First-principles data

Compound & Space group & System & Functional & Remark & Formation energy with Fermi level in mid gap [eV] \\
\hline
pyrite-type SnO2 & - & O vacancy (V_O), in the growth that favours it most & r²SCAN with HSE06 band edges & further charges may be stable & -1.34 \\
K2MgH4 & I4/mmm & K vacancy (V_K), in equilibrium with the phases into which the crystal would decompose & r²SCAN with HSE06 band edges & - & 1.94 \\
K2Ca6Si4O15 & P2/c & F on O's site, site 4g at 0.29 0.49 0.99, in the growth that favours it most & r²SCAN with HSE06 band edges & - & 0.46 \\
CsErZnSe3 & Cmcm & N replacing Se (N_Se), site 4c at 0 0.95 0.25, in the growth that favours it most & r²SCAN+rVV10 with HSE06 band edges & further charges may be stable & 1.17 \\
Tl2GeSe3 & P-1 & Ge-on-Se antisite defect (Ge_Se), site 2i at 0.48 0.6 0.74, in the growth that favours it most & r²SCAN+rVV10 with HSE06 band edges & further charges may be stable & 2.11 \\
BeCdGe2P4 & I-4 & Ge vacancy (V_Ge), site 2b at 0 0 0.5, in the growth that favours it most & r²SCAN with HSE06 band edges & further charges may be stable & 1.50 \\
pyrite-type GeN2 & Pa-3 & Si replacing N (Si_N), in equilibrium with the phases into which the crystal would decompose & r²SCAN with HSE06 band edges & - & 7.21 \\
ZnBe2S3 & Fdd2 & Cr replacing Zn (Cr_Zn), in the growth that favours it most & r²SCAN with HSE06 band edges & - & 1.04 \\
KSnPS4 & P2_1/c & Sb replacing Sn (Sb_Sn), in the growth that favours it most & r²SCAN with HSE06 band edges & - & 0.52 \\
LaSb3O9 & Cmcm & Mg replacing La (Mg_La), in the growth that favours it most & r²SCAN with HSE06 band edges & further charges may be stable & 2.84 \\
Sr5SeS4 & C2/m & N replacing S (N_S), site 4i at 0.2 0 0.3, in the growth that favours it most & r²SCAN+rVV10 with HSE06 band edges & further charges may be stable & 1.43 \\
alpha-Si3N4 & P31c & N vacancy (V_N), site 2a at 0 0 0.29, in the growth that favours it most & r²SCAN with HSE06 band edges & - & 3.46 \\
sulvanite Cu3VS4 & P-43m & S vacancy (Vac_S), in the growth that favours it most & r²SCAN with HSE06 band edges & further charges may be stable & 2.62 \\
Ag2MgSnS4 & P-42m & Nd on Ag's site, in the growth that favours it most & r²SCAN with HSE06 band edges & further charges may be stable & 1.98 \\
GaAlSb2 & I-42d & Sb on Al's site, in the growth that favours it most & r²SCAN+rVV10 with HSE06 band edges & further charges may be stable & 1.59 \\
HfSnS3 & Pnma & Sn vacancy (V_Sn), in the growth that favours it most & r²SCAN+rVV10 with HSE06 band edges & further charges may be stable & 1.07 \\
Ag2BeSnS4 & I-4 & N replacing S (N_S), in the growth that favours it most & r²SCAN with HSE06 band edges & - & 2.96 \\
MgSnAsP & I2_12_12_1 & Al replacing Mg (Al_Mg), in the growth that favours it most & r²SCAN+rVV10 with HSE06 band edges & - & 0.32 \\
NaPbB5O9 & P21/c & Tl on Pb's site, in the growth that favours it most & r²SCAN with HSE06 band edges & - & 0.15 \\
AgBi4F13 & I-4 & F vacancy (V_F), site 8g at 0.07 0.36 0.89, in the growth that favours it most & r²SCAN with HSE06 band edges & further charges may be stable & 1.46 \\
Y2Se3 & Fddd & Zr replacing Y (Zr_Y), site 16g at 0.12 0.12 0.04, in the growth that favours it most & r²SCAN+rVV10 with HSE06 band edges & further charges may be stable & -0.30 \\
α-P3N5 & C2/c & Li interstitial defect (Li_i), in equilibrium with the phases into which the crystal would decompose & r²SCAN with HSE06 band edges & further charges may be stable & 1.57 \\
Cu6NbVTe8 & P-42m & Nb vacancy (Vac_Nb), in the growth that favours it most & r²SCAN+rVV10 with HSE06 band edges & further charges may be stable & 1.62 \\
Cu2GaAlSe4 & I-42m & Cu-on-Ga antisite defect (Cu_Ga), in the growth that favours it most & r²SCAN with HSE06 band edges & further charges may be stable & 0.10 \\
InVO4-III & - & native vanadium interstitial, in the growth that favours it most & r²SCAN with HSE06 band edges & - & 0.93 \\
SrGeTeO6 & P312 & native Te interstitial (Te_i), in the growth that favours it most & r²SCAN with HSE06 band edges & further charges may be stable & 3.64 \\
Y4Ti3GeO14 & R-3m & Pm replacing Y (Pm_Y), site 3a at 0 0 0, in the growth that favours it most & r²SCAN with HSE06 band edges & - & -0.02 \\
Ga3O3(PO4) & R3m & S replacing O (S_O), site 9b at 0.21 0.79 0.77, in the growth that favours it most & r²SCAN with HSE06 band edges & further charges may be stable & 1.50 \\
Pb2Ti3O8 & C2/m & Tl replacing Pb (Tl_Pb), in the growth that favours it most & r²SCAN+rVV10 with HSE06 band edges & - & -0.08 \\
IrSbP & P21/c & Ir vacancy, in the growth that favours it most & r²SCAN with HSE06 band edges & further charges may be stable & 4.19 \\
Rb2AgNbS4 & Fddd & Ti replacing Nb (Ti_Nb), in the growth that favours it most & r²SCAN+rVV10 with HSE06 band edges & - & 0.24 \\
SnSiSe3 & P2_1/c & N replacing Se (N_Se), site 4e at 0.51 0.72 0.81, in the growth that favours it most & r²SCAN+rVV10 with HSE06 band edges & further charges may be stable & 1.56 \\